We ran PET-OMAD-S (machine-learned potential) on L1₁-ordered CuPt ((11-20) plane strained biaxially by +1.5%) and found that its min. optical phonon freq. at Γ (imag. as negative) is 99.36 cm⁻¹. We ran DFT (r2SCAN) on Hf3Ge(001) surface (P42/n, no. 86) (Ge (out of HfGe) termination above Hf (out of HfGe), Hf, 2 Hf, Hf and HfGe) and found that its shift of the outer Ge atoms toward the vacuum, relative to the slab midplane is 0.00 Å.